formula  symmetry  functional  remark  result
vacancy-ordered double perovskite cesium palladium(IV) bromide  -  rev-vdW-DF2  -  magnetic moment 0.00 μB per formula unit
Tm3O4F  R-3m  PBEsol  4f moments left out  net magnetic moment 0.00 μB/formula unit
tetragonal Ag$_{2}$MnGeTe$_{4}$  I$\bar{4}$2m, #121  r2SCAN  -  magnetic moment 0.00 μB/formula unit
monoclinic CoPt$_{3}$Ni$_{2}$  C2/m, #12  r²SCAN+rVV10  another spin order may be lower  total spin moment 4.84 μB/formula unit